formula; symmetry; functional; electron mass (along b) [m_e]; electron mass (along c) [m_e]; electron mass (normal to the bc plane) [m_e]
BaMg2Al2N4; Cm; r2SCAN; 0.29; 1.8; 2.3